NbIr3Si2 (P4/mmm)
functional: MACE-MPA-0 (machine-learned potential)
volume of the unit cell: 84.09 Å³
number of atoms in the cell: 6

intermetallic Y3Cu4Zn2 (No. 38)
functional: r²SCAN
volume of the unit cell: 328.5 Å³
number of atoms in the cell: 18

Sc17Ir6WO36 (scandium iridium tungsten oxide) (No. 1)
functional: r²SCAN
volume of the unit cell (Z = 1): 703.8 Å³
volume per atom: 11.73 Å³

GaTiTaO6 (gallium titanium tantalum oxide) (No. 102)
functional: HSE06
volume of the unit cell (18 atoms): 191.5 Å³

ordered Hf0.5Ti0.5Se2 (No. 10)
functional: optB88-vdW
volume of the unit cell (6 atoms): 142.8 Å³

YScH4 (yttrium scandium hydride) (No. 123)
functional: PBE
volume of the unit cell: 62.40 Å³
number of formula units Z: 1
volume per atom: 10.40 Å³

YCuS2 (yttrium copper sulfide) (No. 62)
functional: r²SCAN
volume of the unit cell (16 atoms): 331.5 Å³

intermetallic Cu3Zn5 (No. 65)
functional: PBEsol
volume of the unit cell (16 atoms): 201.9 Å³
volume per atom: 12.62 Å³

TiMoSe4 (titanium molybdenum selenide) (No. 187)
functional: GFN1-xTB (tight binding)
remark: doubtful: it relaxed to a cell whose proportions differ from the given one's by over 8%
volume of the unit cell (6 atoms): 119.0 Å³
volume per atom: 19.83 Å³

CuH (copper hydride) (No. 186)
functional: SCAN
volume of the unit cell: 31.08 Å³
number of formula units Z: 2
volume per atom: 7.770 Å³

Y2Co3RuGe4 (yttrium cobalt ruthenium germanide) (No. 115)
functional: PET-OMat-S (machine-learned potential)
volume of the unit cell: 164.8 Å³
number of atoms in the cell: 10

ordered Sn0.5Ge0.5 (No. 44)
functional: GFN1-xTB (tight binding)
volume of the unit cell (12 atoms): 340.1 Å³

intermetallic Pt2Ag2Zn (No. 139)
functional: HSE06
volume of the unit cell: 157.0 Å³
number of atoms in the cell: 10
volume per atom: 15.70 Å³

GeRbS3Sc (No. 11)
functional: r2SCAN+rVV10
volume of the unit cell (Z = 2): 303.8 Å³
volume per atom: 25.32 Å³

IrRh2Si2 (iridium rhodium silicide) (No. 12)
functional: vdW-DF3-opt2
volume of the unit cell (Z = 2): 141.0 Å³

Li2TaNbO6 (lithium tantalum niobium oxide) (No. 44)
functional: MACE-MPA-0 (machine-learned potential)
volume of the unit cell (20 atoms): 257.6 Å³

CaCu3Ge (P4mm)
functional: PBEsol
volume of the unit cell: 82.92 Å³
number of atoms in the cell: 5
volume per atom: 16.58 Å³

intermetallic TiRhAg2 (No. 139)
functional: HSE06
volume of the unit cell: 125.1 Å³
number of formula units Z: 2

In2GaAlSb2P2 (P1)
functional: PBEsol
volume of the unit cell: 213.4 Å³
number of formula units Z: 1

NaLiCuF6 (sodium lithium copper fluoride) (No. 149)
functional: PBEsol
volume of the unit cell (Z = 1): 108.8 Å³

intermetallic CsK2Bi (No. 225)
functional: PBEsol
volume of the unit cell: 659.0 Å³
number of formula units Z: 4

SrPdSb (strontium palladium antimonide) (No. 62)
functional: PBEsol
volume of the unit cell: 287.9 Å³
number of formula units Z: 4

BaHfSiO5 (C2/c)
functional: PBE
volume of the unit cell (32 atoms): 466.6 Å³

intermetallic Nb3Re (No. 123)
functional: PBEsol
volume of the unit cell (4 atoms): 66.20 Å³
volume per atom: 16.55 Å³

AlCdSbSe (No. 31)
functional: r2SCAN+rVV10
volume of the unit cell: 228.3 Å³
number of atoms in the cell: 8
volume per atom: 28.54 Å³

MgFeGa4O8 (magnesium iron gallium oxide) (No. 8)
functional: r2SCAN+U
volume of the unit cell (Z = 2): 292.0 Å³

intermetallic ZrPtPdAu (No. 47)
functional: PBEsol
volume of the unit cell: 66.40 Å³
number of formula units Z: 1

SiTe3Y (No. 162)
functional: rev-vdW-DF2
volume of the unit cell: 327.4 Å³
number of atoms in the cell: 10

intermetallic Nb6V5Ni (No. 71)
functional: r²SCAN
volume of the unit cell: 370.9 Å³
number of formula units Z: 2

Ge2N2SSc8Se3 (No. 12)
functional: PBEsol
volume of the unit cell: 556.3 Å³
number of formula units Z: 2

intermetallic TaNbRu4 (No. 164)
functional: HSE06
volume of the unit cell: 180.8 Å³
number of formula units Z: 2

Sc2InAlN4 (scandium indium aluminum nitride) (No. 123)
functional: PET-OMAD-S (machine-learned potential)
volume of the unit cell: 87.63 Å³
number of formula units Z: 1
volume per atom: 10.95 Å³